Calculated properties

## orthorhombic HfNb (Imma, No. 74)
DFT (r2SCAN) results
E above hull: 50 meV per atom
E_coh: 6.35 eV/atom
density of states at the Fermi energy: 1.36 per eV per atom
unrenormalized Sommerfeld coefficient γ_0: 6.40 mJ/(mol K²)
crystal density: 11.22 g/cm3
heat of formation with spin-orbit effects included: 0.046 eV/atom

## tetragonal La3Mg2Al (P4/mmm, No. 123)
DFT (r2SCAN) results
E above hull: 29 meV per atom
E_coh: 3.34 eV/atom
density of states at the Fermi energy: 0.82 per eV per atom
unrenormalized Sommerfeld coefficient γ_0: 11.64 mJ/(mol K²)
crystal density: 4.50 g/cm3